Calculated properties

L21 Co$_2$GeMn, point defect As$_\text{Mn}$, substituted fraction x = 1/8 by PBEsol+DMFT → largest lasting moment of a d shell in the paramagnet 3.412 μB, largest instantaneous moment of a d shell 3.588 μB
rock-salt CrN (Fm-3m) by PBEsol+DMFT (remark: not the ground state) → largest lasting moment of a d shell in the paramagnet 2.783 μB, largest instantaneous moment of a d shell 3.003 μB